r2SCAN+rVV10 run on Cs4Cu6S5 (P31m) finished: nearest neighbours (Cu–S) = 2.14 Å, nearest neighbours (Cs–S) = 3.42 Å
r2SCAN+rVV10 run on Rb4AuCl3 (Cmmm) finished: mean Bader basin volume (Rb) = 28.9 Å³, mean Bader basin volume (Au) = 49.9 Å³, mean Bader basin volume (Cl) = 40.5 Å³
r2SCAN+rVV10 run on hexagonal Ti(10-10) with a monoclinic NbSb2(20-1) overlayer finished: work of separation = 3.30 J/m², shortest distance across = 2.70 Å, contact potential = 0.85 eV
r2SCAN shifted to the HSE06 gap run on RbAg(NO3)2 (P21/c) finished: refractive index at long wavelengths = 1.67, electronic permittivity = 2.79, refractive index at 589 nm = 1.70, birefringence at long wavelengths = 0.224, birefringence at 589 nm = 0.240, Abbe number = 31
r2SCAN+U run on Mn3Ga2O8 (C2/m) finished: percent change of axes for 1 percent of volume (a) = 0.38, percent change of axes for 1 percent of volume (b) = 0.15, percent change of axes for 1 percent of volume (c) = 0.46
r2SCAN run on SrMgAl4 (P6/mmm) finished: states at the Fermi level = 0.48 per eV per atom
r2SCAN+rVV10 run on Al2Te2Se (Cmc2_1) finished: energy of formation = -0.7 eV/atom
r2SCAN run on LaTiPt2Zn (I-4m2) finished: mean Bader basin volume (La) = 21.0 Å³, mean Bader basin volume (Ti) = 11.1 Å³, mean Bader basin volume (Pt) = 26.1 Å³, mean Bader basin volume (Zn) = 14.7 Å³
r2SCAN run on NaGaO2 (R-3m), at 300 K finished: lattice thermal conductivity within one 100 nm grain (a) = 11 W/(m K), lattice thermal conductivity within one 100 nm grain (b) = 11 W/(m K), lattice thermal conductivity within one 100 nm grain (c) = 4.7 W/(m K)
r2SCAN+rVV10 run on C10H11BrClNO3 (P2_1) finished: bulk over shear modulus = 2.53, longitudinal sound speed = 3.54 km/s, transverse sound speed = 1.80 km/s, mean sound speed = 2.02 km/s, Debye temperature = 280 K, minimum lattice thermal conductivity = 0.86 W/(m K)
r2SCAN run on MgY2O4 (Cmce) finished: mean electron mass = 1.18 m_e
r2SCAN + spin-orbit coupling run on Sr2NbN3 (C2/c) finished: r2SCAN gap with the coupling = 2.70 eV
r2SCAN+U run on sillenite Bi12CoO20 finished: energy of formation = -1.3 eV/atom
r2SCAN+rVV10 run on Ca3Y2ScTe6 (C2/m) finished: electrons per atom (filled shells, Y 4d) = 2.2, electrons per atom (filled shells, Sc 3d) = 1.9, band centre from the Fermi level (filled shells, Sc 3d) = -2.58 eV, electrons per atom (filled shells, Te 5s) = 1.7, band centre from the Fermi level (filled shells, Te 5s) = -12.64 eV, electrons per atom (filled shells, Te 5p) = 4.9
r2SCAN+rVV10 run on Zn2SnGeN4 (I-42m) finished: volume = 12 Å³/atom
PBEsol run on C (Fd-3m), +2.4% biaxial strain in the (110) plane, other dimensions held finished: energy relative to the unstrained cell = 23.26 meV/atom, mean in-plane stress, positive in tension = 27.38 GPa
r2SCAN+rVV10 run on Nb2VTe4Se2 (P3m1) finished: log moment slope with log volume = 1.09, hydrostatic bulk modulus = 30.6 GPa
r2SCAN run on Ti6ZnIn5 (Cmmm) finished: resistivity times mean free path along worst axis = 59.5 ×10⁻¹⁶ Ω m², spin polarisation of current = -22 %
HSE06, as a correction to r2SCAN+rVV10 run on rocksalt GaN, (1 0 0) facet finished: surface ionisation energy by HSE06 = 5.15 eV, surface electron affinity by HSE06 at the most stable face = 3.00 eV; vs observed: GaN (P63mc): surface ionisation energy = 7.5 eV (p-type; sum of electron affinity and band gap), surface electron affinity = 4.1 eV (n-type)
r2SCAN run on CaRh2Ga2B (P4/mmm) finished: field gradient Vzz (Ca) = -0.99 ×10²¹ V/m², field gradient's asymmetry (Ca) = 0.00, quadrupole coupling size (Ca) = 0.977 MHz, highest NQR line (Ca) = 0.209 MHz, field gradient Vzz (Rh) = 5.77 ×10²¹ V/m², field gradient's asymmetry (Rh) = 0.15
HSE06 run on ordered Rb0.5Na0.5LaBr4 (P2/m) finished: computed band gap = 4.8 eV
r2SCAN shifted to the HSE06 gap run on Li2YAsO (P4/mmm) finished: computed onset above band gap = 0.00 eV, onset of direct absorption at 10 per μm = 0.60 eV, direct absorption at 589 nm = 14 per μm, efficiency of an ideal solar cell 0.5 μm thick by direct absorption = 13.5 %
r2SCAN run on YSc2As3 (P-3m1) finished: bulk modulus = 88 GPa
r2SCAN run on BaPt4Ga4 (P42/nmc) finished: quadrupole coupling size (Ga) = 9.70 MHz, highest NQR line (Ga) = 4.89 MHz
SevenNet-0 (machine-learned potential) run on Pt5SnP (P4/mmm), Ir substitutional on Pt (11-fold site), 1 in 20 finished: substitution energy = 0.3 eV
r2SCAN+rVV10 run on C12H14ClN3 (P-1) finished: field gradient Vzz (Cl) = 34.0 ×10²¹ V/m², field gradient's asymmetry (Cl) = 0.08, quadrupole coupling size (Cl) = 67.2 MHz, highest NQR line (Cl) = 33.6 MHz
r2SCAN run on ZrRhGe (P-62m) finished: colour CIELAB (L*) = 76, colour CIELAB (a*) = -2, colour CIELAB (b*) = -3, colour CIELAB (C*) = 3
HSE06 run on Pt2Ga2Al (P-3m1), on the lattice of Ni2Ga2Al finished: computed band gap = 0.0 eV
r2SCAN run on Lu13Ni6In (R-3m) finished: resistivity times mean free path along worst axis = 37.5 ×10⁻¹⁶ Ω m²
r2SCAN+rVV10 with HSE06 band edges run on orthorhombic Sr2Sn(100)/HfO2(010) (Pbca) heterostructure finished: valence offset (film less substrate) = 5.43 eV, conduction offset (film less substrate) = -0.0511 eV
r2SCAN+U run on CaCuPdF6 (P4_2nm) finished: field gradient Vzz (Ca) = 2.48 ×10²¹ V/m², field gradient's asymmetry (Ca) = 0.78, quadrupole coupling size (Ca) = 2.44 MHz, highest NQR line (Ca) = 0.490 MHz, field gradient Vzz (Cu) = 29.5 ×10²¹ V/m², field gradient's asymmetry (Cu) = 0.24
r2SCAN + spin-orbit coupling run on La2Hf2O7 (Cmc2_1), p-type carriers (remark: The holes are so heavy that they may hop rather than move in bands, which the calculation assumes) finished: highest power factor over relaxation time (300 K) = 8.3 ×10¹⁰ W/(m K² s), highest power factor over relaxation time (600 K) = 13 ×10¹⁰ W/(m K² s), highest power factor over relaxation time (900 K) = 15 ×10¹⁰ W/(m K² s)